Simulation summary

[r2SCAN meta-GGA] RaWS4 (I41/acd): net magnetic moment = 0.00 μB per formula unit
[r2SCANh] W₃BeO₇ (P6₃): total magnetic moment = 0.00 μB per formula unit
[r2SCAN meta-GGA] Os₂Ta₄Ge₃ (Ima2): total spin moment = 0.00 μB/formula unit
[r2SCAN meta-GGA] HgKBr₃ (P2₁3): magnetic moment per formula unit = 0.00 μB
[DFT (PBE)] CsBiSe2 (R-3m): magnetic moment = 0.00 μB/formula unit
[r2SCAN meta-GGA] In₃O₂ (Cmme): net moment = 0.00 μB/formula unit
[r2SCAN meta-GGA] AlMgNaF₆ (Cm): total spin moment per formula unit = 0.00 μB
[WC] RuPbO₂S (P4/mmm) (remark: doubtful): net moment per formula unit = 0.34 μB
[r2SCAN+D4] paramelaconite (Cu₄O₃) (remark: in its own antiferromagnetic order): total moment μ_tot = 0.00 μB per formula unit
[r2SCAN+rVV10] MgBa₂Li₆ (C2/m): net magnetic moment = 0.00 μB per formula unit
[HSE06 hybrid DFT] AgZn2BO4 (Pmn21): magnetic moment = 0.00 μB per formula unit
[HSE06 hybrid DFT] ZnBa₃O₄ (Pnma): total spin moment per formula unit = 0.00 μB
[r2SCAN meta-GGA] AgV₂O₆ (P-1) (remark: other calculations of this phase find no net moment): magnetic moment per formula unit = 1.00 μB
[r2SCAN meta-GGA] BaNiN (Pnma): M_tot per f.u. = 0.00 μB
[DFT (PBE)] B2 AgSc (Pm-3m): magnetic moment per formula unit = 0.00 μB
[r2SCAN meta-GGA] ZrHf₃C₄ (R-3m): magnetic moment = 0.00 μB/formula unit